Computed values

r2SCAN+rVV10 run on monoclinic InSTe (space group P21/c) finished: bulk modulus B_0 = 37 GPa
r2SCAN+rVV10 run on Fr2PbI2Cl2 (space group I4/mmm) finished: bulk modulus B_0 = 17 GPa
DFT-r2SCAN run on monoclinic GdO4Ru (space group C2/c) finished: bulk modulus B_0 = 164 GPa
r2SCAN+rVV10 run on rhombohedral ordered MgSe0.2S0.8 (space group R-3m) finished: bulk modulus B_0 = 79 GPa
DFT-r2SCAN run on monoclinic AsCuZr2 (space group P21/m) finished: bulk modulus B_0 = 142 GPa
MACE-MPA-0 (machine-learned potential) run on tetragonal Ge2NiRu2 (space group I4mm) finished: bulk modulus B_0 = 219 GPa
r2SCAN+U run on orthorhombic Al2MnO8W (space group Cmmm) finished: bulk modulus B_0 = 226 GPa
PET-OMat-S (machine-learned potential) run on tetragonal Ba3Fe2S6 (space group I4/mmm) (remark: not the ground state) finished: bulk modulus B_0 = 42 GPa
r2SCAN+rVV10 run on tetragonal BiCaFSe2 (space group P4/nmm) finished: bulk modulus B_0 = 57 GPa
PET-OMat-S (machine-learned potential) run on tetragonal Fe5Ga4Si (space group P4/mmm) finished: bulk modulus B_0 = 175 GPa
r2SCAN+rVV10 run on tetragonal BiIn2P (space group I-42d) finished: bulk modulus B_0 = 51 GPa
DFT-r2SCAN run on Ca2Zn15In2 (space group R-3m) finished: bulk modulus B_0 = 75 GPa
DFT-r2SCAN run on MgTiTeO6 (space group P-31c) finished: bulk modulus B_0 = 130 GPa
r2SCAN+rVV10 run on tetragonal boron phosphide (BP) (space group P42/mnm) finished: bulk modulus B_0 = 157 GPa; vs observed: BP (F-43m): bulk modulus = 172 GPa
DFT-r2SCAN run on tetragonal B2Co2Zr (space group I4/mmm) finished: bulk modulus B_0 = 244 GPa
DFT-r2SCAN run on triclinic Li8Mg7O16Rb8V (space group P1) finished: bulk modulus B_0 = 58 GPa
DFT-r2SCAN run on Ti5Sn2B8 (space group P-6m2) finished: bulk modulus B_0 = 182 GPa
DFT-r2SCAN run on cubic Co2ScTi (space group Fm-3m) finished: bulk modulus B_0 = 129 GPa
DFT-r2SCAN run on tetragonal Ga2InNi5 (space group I4/mmm) finished: bulk modulus B_0 = 174 GPa
DFT-r2SCAN run on tetragonal AlGe2Ru3 (space group P4/mmm) finished: bulk modulus B_0 = 232 GPa
DFT-r2SCAN run on Sr2MgAg4Zn3 (space group P-4m2) finished: bulk modulus B_0 = 53 GPa
DFT-r2SCAN run on Si4B4O7N4H2 (space group Pm) finished: bulk modulus B_0 = 39 GPa
DFT-r2SCAN run on orthorhombic AgAu3La4 (space group Pmm2) finished: bulk modulus B_0 = 65 GPa
HSE06+D3(BJ) run on monoclinic C18H10Te2 (space group P21/c) finished: bulk modulus B_0 = 11 GPa
DFT-r2SCAN run on SrRhSi2 (space group P21/m) finished: bulk modulus B_0 = 102 GPa
r2SCAN+rVV10 run on SiS (space group Cmc21) finished: bulk modulus B_0 = 31 GPa
DFT-r2SCAN run on monoclinic sodium hexafluoronickelate(III) (Na3NiF6) (space group P21/c) finished: bulk modulus B_0 = 55 GPa
DFT-r2SCAN run on Rb3Ag2H4I4F5 (space group P-42m) finished: bulk modulus B_0 = 17 GPa
DFT-r2SCAN run on tetragonal ordered Ga0.75Al0.25N (space group P-4m2) finished: bulk modulus B_0 = 200 GPa
DFT-PBEsol run on trigonal Au2Cu2SrY (space group P-3m1) finished: bulk modulus B_0 = 70 GPa
r2SCAN+rVV10 run on orthorhombic K3Na2P3Sn (space group Cmce) finished: bulk modulus B_0 = 26 GPa
DFT-r2SCAN run on LuFeH5 (space group Cmcm) finished: bulk modulus B_0 = 95 GPa